r2SCAN + spin-orbit coupling predicts that holes in WOCl4 in I4 (remark: The holes are so heavy that they may hop rather than move in bands, which the calculation assumes) has a S at carrier concentration 1e+18 cm⁻³ and T = 900 K of 894 uV/K, a S at carrier concentration 1e+19 cm⁻³ and T = 900 K of 696 uV/K, a S at carrier concentration 1e+20 cm⁻³ and T = 900 K of 498 uV/K and a S at carrier concentration 1e+21 cm⁻³ and T = 900 K of 301 uV/K. HSE06 + spin-orbit coupling predicts that n-type carriers in B1 Mg1 Na1 O3 in #15 has a S at carrier concentration 1e+18 cm⁻³ and T = 900 K of -541 uV/K, a S at carrier concentration 1e+19 cm⁻³ and T = 900 K of -345 uV/K and a S at carrier concentration 1e+20 cm⁻³ and T = 900 K of -161 uV/K. r2SCAN + spin-orbit coupling gives mobile holes (h⁺) in P2 Se6 Si1 in #146 (remark: The undoped crystal's own electrons and holes change the coefficient by 10 μV/K or more up to 10¹⁸ per cm³ at 900 K, and the second set's often at heavier doping and lower temperature too. Those values hang on the gap, and on giving electrons and holes the same relaxation time. r2SCAN usually makes a gap too narrow. HSE06 gives these bands a gap of 1.72 eV) a S at carrier concentration 1e+18 cm⁻³ and T = 900 K of 779 uV/K, a S at carrier concentration 1e+19 cm⁻³ and T = 900 K of 631 uV/K, a S at carrier concentration 1e+20 cm⁻³ and T = 900 K of 433 uV/K and a S at carrier concentration 1e+21 cm⁻³ and T = 900 K of 237 uV/K. HSE06 + spin-orbit coupling predicts that electrons in Bi3AsTe6 in R3m has a S at carrier concentration 1e+20 cm⁻³ and T = 900 K of -108 uV/K. r2SCAN + spin-orbit coupling predicts that mobile holes (h⁺) in Cu1 K1 S3 Zr1 in #63 (remark: The undoped crystal's own electrons and holes change the coefficient by 10 μV/K or more up to 10¹⁹ per cm³ at 900 K, and the second set's often at heavier doping and lower temperature too. Those values hang on the gap, and on giving electrons and holes the same relaxation time. r2SCAN usually makes a gap too narrow. HSE06 gives these bands a gap of 1.49 eV) has a S at carrier concentration 1e+18 cm⁻³ and T = 900 K of 179 uV/K, a S at carrier concentration 1e+19 cm⁻³ and T = 900 K of 420 uV/K, a S at carrier concentration 1e+20 cm⁻³ and T = 900 K of 248 uV/K and a S at carrier concentration 1e+21 cm⁻³ and T = 900 K of 84 uV/K. HSE06 + spin-orbit coupling predicts that n-type carriers in O6 Pt1 Te1 Zn1 in #163 has a S at carrier concentration 1e+18 cm⁻³ and T = 900 K of -533 uV/K, a S at carrier concentration 1e+19 cm⁻³ and T = 900 K of -337 uV/K, a S at carrier concentration 1e+20 cm⁻³ and T = 900 K of -169 uV/K and a S at carrier concentration 1e+21 cm⁻³ and T = 900 K of -93 uV/K. r2SCAN + spin-orbit coupling predicts that mobile holes (h⁺) in Cu2 Mg1 Sn1 Te4 in #121 (remark: The undoped crystal's own electrons and holes change the coefficient by 10 μV/K or more up to 10¹⁹ per cm³ at 600 K and up to 10²⁰ at 900 K, and the second set's often at heavier doping and lower temperature too. Those values, of which some even have their sign reversed, hang on the gap, and on giving electrons and holes the same relaxation time. r2SCAN usually makes a gap too narrow. HSE06 gives these bands a gap of 0.75 eV) has a S at carrier concentration 1e+18 cm⁻³ and T = 900 K of -18 uV/K, a S at carrier concentration 1e+19 cm⁻³ and T = 900 K of 68 uV/K, a S at carrier concentration 1e+20 cm⁻³ and T = 900 K of 218 uV/K and a S at carrier concentration 1e+21 cm⁻³ and T = 900 K of 105 uV/K. HSE06 + spin-orbit coupling predicts that mobile holes (h⁺) in Au1 F4 Na1 in #140 has a S at carrier concentration 1e+18 cm⁻³ and T = 900 K of 877 uV/K, a S at carrier concentration 1e+19 cm⁻³ and T = 900 K of 679 uV/K, a S at carrier concentration 1e+20 cm⁻³ and T = 900 K of 480 uV/K and a S at carrier concentration 1e+21 cm⁻³ and T = 900 K of 282 uV/K. r2SCAN + spin-orbit coupling gives mobile holes (h⁺) in La4 N2 S3 in #12 a S at carrier concentration 1e+18 cm⁻³ and T = 900 K of 769 uV/K, a S at carrier concentration 1e+19 cm⁻³ and T = 900 K of 571 uV/K, a S at carrier concentration 1e+20 cm⁻³ and T = 900 K of 374 uV/K and a S at carrier concentration 1e+21 cm⁻³ and T = 900 K of 186 uV/K. HSE06 + spin-orbit coupling gives mobile holes (h⁺) in Mo2 S4 Se2 W1 in #156 a S at carrier concentration 1e+18 cm⁻³ and T = 900 K of 592 uV/K, a S at carrier concentration 1e+19 cm⁻³ and T = 900 K of 454 uV/K, a S at carrier concentration 1e+20 cm⁻³ and T = 900 K of 262 uV/K and a S at carrier concentration 1e+21 cm⁻³ and T = 900 K of 112 uV/K. HSE06 + spin-orbit coupling gives n-type carriers in Nb2 O8 Zn1 Zr1 in #3 a S at carrier concentration 1e+18 cm⁻³ and T = 900 K of -828 uV/K, a S at carrier concentration 1e+19 cm⁻³ and T = 900 K of -630 uV/K, a S at carrier concentration 1e+20 cm⁻³ and T = 900 K of -432 uV/K and a S at carrier concentration 1e+21 cm⁻³ and T = 900 K of -238 uV/K. r2SCAN + spin-orbit coupling gives n-type carriers in O6 Sc1 Ta1 Ti1 in #102 a S at carrier concentration 1e+18 cm⁻³ and T = 900 K of -802 uV/K, a S at carrier concentration 1e+19 cm⁻³ and T = 900 K of -604 uV/K, a S at carrier concentration 1e+20 cm⁻³ and T = 900 K of -406 uV/K and a S at carrier concentration 1e+21 cm⁻³ and T = 900 K of -209 uV/K. HSE06 + spin-orbit coupling predicts that n-type carriers in H2 O6 Se2 Sr1 in #2 has a S at carrier concentration 1e+18 cm⁻³ and T = 900 K of -824 uV/K, a S at carrier concentration 1e+19 cm⁻³ and T = 900 K of -626 uV/K, a S at carrier concentration 1e+20 cm⁻³ and T = 900 K of -428 uV/K and a S at carrier concentration 1e+21 cm⁻³ and T = 900 K of -230 uV/K. r2SCAN + spin-orbit coupling gives mobile holes (h⁺) in Ag1 Al1 S4 Si1 in #82 a S at carrier concentration 1e+18 cm⁻³ and T = 900 K of 815 uV/K, a S at carrier concentration 1e+19 cm⁻³ and T = 900 K of 616 uV/K, a S at carrier concentration 1e+20 cm⁻³ and T = 900 K of 418 uV/K and a S at carrier concentration 1e+21 cm⁻³ and T = 900 K of 218 uV/K. HSE06 + spin-orbit coupling gives n-type carriers in As1 Ba1 N1 Sr2 in #123 a S at carrier concentration 1e+18 cm⁻³ and T = 900 K of -210 uV/K, a S at carrier concentration 1e+19 cm⁻³ and T = 900 K of -302 uV/K and a S at carrier concentration 1e+20 cm⁻³ and T = 900 K of -155 uV/K. r2SCAN + spin-orbit coupling predicts that mobile holes (h⁺) in Ga2 O4 Sr1 in #14 (remark: The holes are so heavy that they may hop rather than move in bands, which the calculation assumes) has a S at carrier concentration 1e+18 cm⁻³ and T = 900 K of 768 uV/K, a S at carrier concentration 1e+19 cm⁻³ and T = 900 K of 569 uV/K, a S at carrier concentration 1e+20 cm⁻³ and T = 900 K of 370 uV/K and a S at carrier concentration 1e+21 cm⁻³ and T = 900 K of 167 uV/K. HSE06 + spin-orbit coupling gives mobile holes (h⁺) in Pb3 Sn1 Te4 in #221 a S at carrier concentration 1e+18 cm⁻³ and T = 900 K of -35 uV/K, a S at carrier concentration 1e+19 cm⁻³ and T = 900 K of -1 uV/K, a S at carrier concentration 1e+20 cm⁻³ and T = 900 K of 169 uV/K and a S at carrier concentration 1e+21 cm⁻³ and T = 900 K of 102 uV/K. HSE06 + spin-orbit coupling gives holes in C4H6ClLiN2 in Pca21 a S at carrier concentration 1e+18 cm⁻³ and T = 900 K of 751 uV/K, a S at carrier concentration 1e+19 cm⁻³ and T = 900 K of 553 uV/K, a S at carrier concentration 1e+20 cm⁻³ and T = 900 K of 353 uV/K and a S at carrier concentration 1e+21 cm⁻³ and T = 900 K of 144 uV/K. HSE06 + spin-orbit coupling gives electrons in orthorhombic Sr2Si in Pnma a S at carrier concentration 1e+18 cm⁻³ and T = 900 K of -438 uV/K, a S at carrier concentration 1e+19 cm⁻³ and T = 900 K of -330 uV/K, a S at carrier concentration 1e+20 cm⁻³ and T = 900 K of -174 uV/K and a S at carrier concentration 1e+21 cm⁻³ and T = 900 K of -106 uV/K. HSE06 + spin-orbit coupling predicts that n-type carriers in perovskite LiNiH3 has a S at carrier concentration 1e+18 cm⁻³ and T = 900 K of -4 uV/K, a S at carrier concentration 1e+19 cm⁻³ and T = 900 K of -4 uV/K, a S at carrier concentration 1e+20 cm⁻³ and T = 900 K of -4 uV/K and a S at carrier concentration 1e+21 cm⁻³ and T = 900 K of -4 uV/K. HSE06 + spin-orbit coupling predicts that mobile holes (h⁺) in Ba3 O9 Sr1 Ta2 in #194 has a S at carrier concentration 1e+18 cm⁻³ and T = 900 K of 781 uV/K, a S at carrier concentration 1e+19 cm⁻³ and T = 900 K of 583 uV/K, a S at carrier concentration 1e+20 cm⁻³ and T = 900 K of 385 uV/K and a S at carrier concentration 1e+21 cm⁻³ and T = 900 K of 196 uV/K. HSE06 + spin-orbit coupling predicts that holes in PtSe2 in R-3m has a S at carrier concentration 1e+18 cm⁻³ and T = 900 K of -136 uV/K, a S at carrier concentration 1e+19 cm⁻³ and T = 900 K of 363 uV/K, a S at carrier concentration 1e+20 cm⁻³ and T = 900 K of 278 uV/K and a S at carrier concentration 1e+21 cm⁻³ and T = 900 K of 106 uV/K. HSE06 + spin-orbit coupling gives n-type carriers in Se2 W1 in #186 a S at carrier concentration 1e+18 cm⁻³ and T = 900 K of -728 uV/K, a S at carrier concentration 1e+19 cm⁻³ and T = 900 K of -531 uV/K, a S at carrier concentration 1e+20 cm⁻³ and T = 900 K of -336 uV/K and a S at carrier concentration 1e+21 cm⁻³ and T = 900 K of -165 uV/K. HSE06 + spin-orbit coupling gives mobile holes (h⁺) in In2 Mo1 O6 in #136 a S at carrier concentration 1e+18 cm⁻³ and T = 900 K of 751 uV/K, a S at carrier concentration 1e+19 cm⁻³ and T = 900 K of 553 uV/K, a S at carrier concentration 1e+20 cm⁻³ and T = 900 K of 357 uV/K and a S at carrier concentration 1e+21 cm⁻³ and T = 900 K of 180 uV/K.